[HSE06 hybrid DFT] Li3AgI4 [Pmm2]: energy difference ΔE with respect to the I-42m ordered configuration = 0.395 meV atom⁻¹